Simulation summary

compound  symmetry  functional  remark  result
NiFe  C2/m  PW91  -  total spin moment 3.19 μB/formula unit
FeRuRh8Ni2  Cm  DFT (r2SCAN)  another spin order may be lower  magnetic moment 8.21 μB/formula unit
Cu2GaBS4  I-4  r2SCAN+rVV10  -  net moment per formula unit 0.00 μB
URuGa5  P4/mmm  v2-sregTM  not the ground state; doubtful: the run may have ended in a false, metastable or unconverged electronic or spin state  total magnetic moment per formula unit 1.86 μ_B
CoCdIn2  P42/mnm  r2SCAN+rVV10  the magnetic order is undecided  magnetic moment 0.00 μB/formula unit
Zn2TiON2  P63mc  hybrid DFT (HSE06)  -  magnetic moment per formula unit 0.00 μB
PtSe  R-3m  rev-vdW-DF2  -  magnetic moment per formula unit 0.00 μB
Y2Ni17  R-3m  DFT (r2SCAN)  -  magnetic moment per formula unit 8.9 μB